Calculated properties

r2SCAN+U gives Zn3Fe2O7 (space group Cmc21) a gap slope with pressure of -0.8 meV/GPa, a theoretical gap slope with log volume of 0.14 eV, a theoretical least direct gap slope with log volume of 0.02 eV, a log moment slope with log volume of 0.33 and a hydrostatic bulk modulus of 171 GPa.
SG4 predicts that Cu2InBSe4 (space group I-4) has a bulk modulus of 79 GPa.